Q: What does r2SCAN meta-GGA give for CrFe$_{3}$ (Cmmm, No. 65)?
A: The E$_{hull}$ is 120 meV/atom, the cohesive energy is 4.25 eV atom⁻¹, the density of states at the Fermi energy is 0.61 per eV per atom, the band value of the electronic specific heat coefficient is 5.72 mJ/(mol K²) and the D$_{calc}$ is 7.92 g/cm^3.

Task: estimate the r2SCAN meta-GGA result for Zr$_{2}$CoAg (P4/mmm, No. 123).
Answer: E$_{hull}$ 80 meV/atom, cohesive energy 4.88 eV atom⁻¹, density of states at the Fermi energy 0.75 per eV per atom, band value of the electronic specific heat coefficient 7.08 mJ/(mol K²) and D$_{calc}$ 7.92 g/cm^3

Task: estimate the r2SCAN meta-GGA result for Tb2MgPd2 (P4/mbm).
Answer: E$_{hull}$ 0.0 meV/atom, density of states at the Fermi energy 0.70 per eV per atom, band value of the electronic specific heat coefficient 8.30 mJ/(mol K²) and D$_{calc}$ 8.30 g/cm^3

Q: What does r2SCAN meta-GGA give for Y$_{3}$ZnGa$_{3}$ (C2/m, No. 12)?
A: The E$_{hull}$ is 18 meV/atom, the cohesive energy is 3.90 eV atom⁻¹, the density of states at the Fermi energy is 0.42 per eV per atom, the band value of the electronic specific heat coefficient is 7.00 mJ/(mol K²) and the D$_{calc}$ is 5.82 g/cm^3.

Task: estimate the r2SCAN meta-GGA result for Sr$_{2}$Pd$_{3}$CuGe$_{4}$ (P$\bar{4}$m2, No. 115).
Answer: E$_{hull}$ 8 meV/atom, cohesive energy 4.17 eV atom⁻¹, density of states at the Fermi energy 0.48 per eV per atom, band value of the electronic specific heat coefficient 11.4 mJ/(mol K²) and D$_{calc}$ 7.20 g/cm^3

Q: What does r2SCAN meta-GGA give for Zr$_{8}$O$_{2}$N$_{3}$ (C2/m, No. 12)?
A: The E$_{hull}$ is 49 meV/atom, the cohesive energy is 6.84 eV atom⁻¹, the density of states at the Fermi energy is 0.47 per eV per atom, the band value of the electronic specific heat coefficient is 14.4 mJ/(mol K²) and the D$_{calc}$ is 6.92 g/cm^3.

Q: What does r2SCAN meta-GGA give for La6Ag5Al (Cmmm)?
A: The E$_{hull}$ is 20 meV/atom, the cohesive energy is 3.74 eV atom⁻¹, the density of states at the Fermi energy is 0.81 per eV per atom, the band value of the electronic specific heat coefficient is 23.0 mJ/(mol K²) and the D$_{calc}$ is 6.96 g/cm^3.

Q: What does r2SCAN meta-GGA give for Sc$_{2}$Fe$_{3}$Ru (R$\bar{3}$m, No. 166)?
A: The E$_{hull}$ is 1 meV/atom, the cohesive energy is 5.00 eV atom⁻¹, the density of states at the Fermi energy is 0.51 per eV per atom, the band value of the electronic specific heat coefficient is 7.14 mJ/(mol K²) and the D$_{calc}$ is 6.55 g/cm^3.

Task: estimate the r2SCAN meta-GGA result for La₃AgN₃ (P4/mmm).
Answer: E$_{hull}$ 101 meV/atom, cohesive energy 5.36 eV atom⁻¹, density of states at the Fermi energy 0.32 per eV per atom, band value of the electronic specific heat coefficient 5.18 mJ/(mol K²) and D$_{calc}$ 7.23 g/cm^3

Task: estimate the r2SCAN meta-GGA result for Pd$_{12}$Au$_{3}$Sn (P4/mmm, No. 123).
Answer: E$_{hull}$ 12 meV/atom, cohesive energy 4.09 eV atom⁻¹, density of states at the Fermi energy 0.94 per eV per atom, band value of the electronic specific heat coefficient 35.4 mJ/(mol K²), D$_{calc}$ 13.18 g/cm^3 and ΔE$_{f}$ with SOC -0.175 eV atom⁻¹

Task: estimate the r2SCAN meta-GGA result for Mg2Al3Si2 (C2/m).
Answer: E$_{hull}$ 134 meV/atom, cohesive energy 3.31 eV atom⁻¹, density of states at the Fermi energy 0.30 per eV per atom, band value of the electronic specific heat coefficient 5.04 mJ/(mol K²) and D$_{calc}$ 2.51 g/cm^3

Q: What does r2SCAN meta-GGA give for V4GaGe (P4/mmm)?
A: The E$_{hull}$ is 54 meV/atom, the cohesive energy is 4.54 eV atom⁻¹, the density of states at the Fermi energy is 0.79 per eV per atom, the band value of the electronic specific heat coefficient is 11.16 mJ/(mol K²) and the D$_{calc}$ is 6.91 g/cm^3.

Task: estimate the r2SCAN+rVV10 result for Ca2Ge2Bi (Cmmm).
Answer: E$_{hull}$ 63 meV/atom, cohesive energy 3.68 eV atom⁻¹, density of states at the Fermi energy 0.35 per eV per atom, band value of the electronic specific heat coefficient 4.10 mJ/(mol K²), D$_{calc}$ 5.63 g/cm^3 and ΔE$_{f}$ with SOC -0.656 eV atom⁻¹

Q: What does r2SCAN meta-GGA give for Y2NiPd (Pmn21)?
A: The E$_{hull}$ is 20 meV/atom, the cohesive energy is 4.88 eV atom⁻¹, the density of states at the Fermi energy is 0.72 per eV per atom, the band value of the electronic specific heat coefficient is 6.84 mJ/(mol K²) and the D$_{calc}$ is 6.71 g/cm^3.

Q: What does r2SCAN meta-GGA give for Nb$_{2}$Ni$_{3}$Al (P6$_{3}$/mmc, No. 194)?
A: The E$_{hull}$ is 17 meV/atom, the cohesive energy is 5.44 eV atom⁻¹, the density of states at the Fermi energy is 0.94 per eV per atom, the band value of the electronic specific heat coefficient is 13.32 mJ/(mol K²) and the D$_{calc}$ is 8.06 g/cm^3.

Q: What does r2SCAN meta-GGA give for TaW$_{6}$Mo$_{5}$ (Immm, No. 71)?
A: The E$_{hull}$ is 21 meV/atom, the cohesive energy is 7.03 eV atom⁻¹, the density of states at the Fermi energy is 0.41 per eV per atom, the band value of the electronic specific heat coefficient is 11.5 mJ/(mol K²), the D$_{calc}$ is 15.32 g/cm^3 and the ΔE$_{f}$ with SOC is -0.030 eV atom⁻¹.